{"formula": "K2UO2Br4", "sg": "C2/m", "xc": "r²SCAN+rVV10 shifted to the HSE06 gap", "refractive index at 589 nm at 42° to the c axis": 1.77, "refractive index n at 39° from [100] (λ = 589 nm)": 1.85, "refractive index for 589 nm light polarised parallel to the b-axis": 1.90}
{"formula": "CaRu2O6", "sg": "P-31m", "xc": "r²SCAN shifted to the HSE06 gap", "ordinary refractive index at 589 nm": 3.20, "nc(589 nm)": 2.58}
{"formula": "K2SnSeTe", "sg": "P21/m", "xc": "mTASK", "real refractive index (589 nm)": 3.160, "extinction coefficient at 589 nm": 1.083, "real refractive index (193 nm)": 1.648, "extinction coefficient at 193 nm": 1.132}
{"formula": "Na3In3RuO8", "sg": "R-3m", "xc": "r²SCAN shifted to the HSE06 gap", "ordinary refractive index at 589 nm": 2.07, "nc(589 nm)": 1.86}